First-principles data

Crystal  Space group  Method  Result
Cs₆H₂BrF₃  C2/m  r2SCAN+rVV10  EFG tensor eigenvalue V_zz for H 0.021 ×10²¹ V/m²; (V_xx − V_yy)/V_zz at the H site 0.56; size of the H NMR quadrupolar coupling C_Q 0.0015 MHz; frequency of the uppermost H NQR line 0.0013 MHz; EFG tensor eigenvalue V_zz for Br -1.07 ×10²¹ V/m²; (V_xx − V_yy)/V_zz at the Br site 0.67
VRh₄Pt  Cmmm  r2SCAN meta-GGA  EFG tensor eigenvalue V_zz for V 1.15 ×10²¹ V/m²; (V_xx − V_yy)/V_zz at the V site 0.34; size of the V NMR quadrupolar coupling C_Q 1.44 MHz; frequency of the uppermost V NQR line 0.305 MHz
Cr₄Rh₄Pt₅  I4/m  r2SCAN meta-GGA  EFG tensor eigenvalue V_zz for Cr 0.59 ×10²¹ V/m²; (V_xx − V_yy)/V_zz at the Cr site 0.91; size of the Cr NMR quadrupolar coupling C_Q 2.16 MHz; frequency of the uppermost Cr NQR line 1.22 MHz; EFG tensor eigenvalue V_zz for Rh 2.00 ×10²¹ V/m²; (V_xx − V_yy)/V_zz at the Rh site 0.15
Cs₂TlScI₆  R3̄  r2SCAN+rVV10  EFG tensor eigenvalue V_zz for Cs 2.14 ×10²¹ V/m²; (V_xx − V_yy)/V_zz at the Cs site 0.00; size of the Cs NMR quadrupolar coupling C_Q 0.177 MHz; frequency of the uppermost Cs NQR line 0.038 MHz; EFG tensor eigenvalue V_zz for Tl 4.43 ×10²¹ V/m²; (V_xx − V_yy)/V_zz at the Tl site 0.00
Y₂AuGa  P2₁/m  r2SCAN meta-GGA  EFG tensor eigenvalue V_zz for Ga -3.06 ×10²¹ V/m²; (V_xx − V_yy)/V_zz at the Ga site 0.98; size of the Ga NMR quadrupolar coupling C_Q 12.6 MHz; frequency of the uppermost Ga NQR line 7.26 MHz
Cs₄PoSe  P4/mmm  r2SCAN+rVV10  EFG tensor eigenvalue V_zz for Cs 2.92 ×10²¹ V/m²; (V_xx − V_yy)/V_zz at the Cs site 0.62; size of the Cs NMR quadrupolar coupling C_Q 0.242 MHz; frequency of the uppermost Cs NQR line 0.050 MHz; EFG tensor eigenvalue V_zz for Po 4.08 ×10²¹ V/m²; (V_xx − V_yy)/V_zz at the Po site 0.00
BiAuSnTe₃  P2₁/m  r2SCAN+rVV10  EFG tensor eigenvalue V_zz for Bi 3.02 ×10²¹ V/m²; (V_xx − V_yy)/V_zz at the Bi site 0.52; size of the Bi NMR quadrupolar coupling C_Q 30.8 MHz; frequency of the uppermost Bi NQR line 5.02 MHz; EFG tensor eigenvalue V_zz for Sn 6.35 ×10²¹ V/m²; (V_xx − V_yy)/V_zz at the Sn site 0.64
Sc₅Pd₃  P6₃/mcm  r2SCAN meta-GGA  EFG tensor eigenvalue V_zz for Pd -2.35 ×10²¹ V/m²; (V_xx − V_yy)/V_zz at the Pd site 0.16; size of the Pd NMR quadrupolar coupling C_Q 37.5 MHz; frequency of the uppermost Pd NQR line 11.2 MHz